Sr2Cu2MgO2Se2 [I4/mmm, #139] by HSE → C13 41.37 GPa, C33 98.51 GPa, C44 42.78 GPa, VRH Poisson's ratio 0.236, polycrystalline longitudinal elastic wave velocity v_l 4.985 km s⁻¹, v_t (polycrystal) 2.931 km s⁻¹
PdCuGa2 [P4/mmm, #123] by HSE → C13 124.0 GPa, C33 127.6 GPa, C44 54.67 GPa, VRH Poisson's ratio 0.419, polycrystalline longitudinal elastic wave velocity v_l 4.106 km s⁻¹, v_t (polycrystal) 1.531 km s⁻¹
RhSeBr [P3m1, #156] by BEEF-vdW → C13 8.34 GPa, C33 16.84 GPa, C44 2.77 GPa, VRH Poisson's ratio 0.287
Na3AuTe2 [R-3c, #167] by WC → C13 12.56 GPa, C33 53.46 GPa, C44 8.33 GPa, VRH Poisson's ratio 0.328, polycrystalline longitudinal elastic wave velocity v_l 2.644 km s⁻¹, v_t (polycrystal) 1.339 km s⁻¹
Cu2ZnBr4 [P-42m, #111] by PBEsol+D3(BJ)-ATM → C13 30.64 GPa, C33 43.32 GPa, C44 20.34 GPa, VRH Poisson's ratio 0.337, polycrystalline longitudinal elastic wave velocity v_l 3.123 km s⁻¹, v_t (polycrystal) 1.550 km s⁻¹
Li2LaGaO4 [I-42m, #121] by GAM → C13 62.81 GPa, C33 77.72 GPa, C44 45.71 GPa, VRH Poisson's ratio 0.293, polycrystalline longitudinal elastic wave velocity v_l 5.386 km s⁻¹, v_t (polycrystal) 2.914 km s⁻¹
Rb3ClI2 [P-3m1, #164] by GGA-PBEsol → C13 10.21 GPa, C33 17.40 GPa, C44 10.17 GPa, VRH Poisson's ratio 0.290, polycrystalline longitudinal elastic wave velocity v_l 2.440 km s⁻¹, v_t (polycrystal) 1.328 km s⁻¹
kotulskite (PdTe) [P6_3/mmc, #194] by LDA → C13 91.34 GPa, C33 178.4 GPa, C44 27.31 GPa, VRH Poisson's ratio 0.397, polycrystalline longitudinal elastic wave velocity v_l 4.102 km s⁻¹, v_t (polycrystal) 1.694 km s⁻¹
VSi2 [I4/mmm, #139] by HSE → C13 96.67 GPa, C33 450.5 GPa, C44 221.9 GPa, VRH Poisson's ratio 0.207 [measured: VSi2 (P6222): Poisson's ratio = 0.167]
YBiO2I2 [P4mm, #99] by HSE06+D3(BJ) → C13 19.07 GPa, C33 39.07 GPa, C44 19.42 GPa, VRH Poisson's ratio 0.223
LiIrSe2 [R-3m, #166] by HSE → C13 32.83 GPa, C33 62.79 GPa, C44 12.86 GPa, VRH Poisson's ratio 0.311, polycrystalline longitudinal elastic wave velocity v_l 3.511 km s⁻¹, v_t (polycrystal) 1.838 km s⁻¹
Rb5AuI4 [I4/mmm] by LDA → C13 3.09 GPa, C33 42.98 GPa, C44 1.90 GPa, VRH Poisson's ratio 0.336, polycrystalline longitudinal elastic wave velocity v_l 2.396 km s⁻¹, v_t (polycrystal) 1.191 km s⁻¹
B4P2AsSb [P-4m2, #115] by r²SCAN → C13 68.33 GPa, C33 296.0 GPa, C44 151.5 GPa, VRH Poisson's ratio 0.142, empirically predicted hardness H_V 20.34 GPa, polycrystalline longitudinal elastic wave velocity v_l 8.375 km s⁻¹
MoPt [P4/mmm] by r²SCAN → C13 202.1 GPa, C33 479.4 GPa, C44 191.2 GPa, VRH Poisson's ratio 0.281, polycrystalline longitudinal elastic wave velocity v_l 5.595 km s⁻¹, v_t (polycrystal) 3.089 km s⁻¹
Ba4PTe2I [I4/mmm, #139] by GGA-PBEsol → C13 10.69 GPa, C33 62.15 GPa, C44 10.47 GPa, VRH Poisson's ratio 0.270, polycrystalline longitudinal elastic wave velocity v_l 3.257 km s⁻¹, v_t (polycrystal) 1.829 km s⁻¹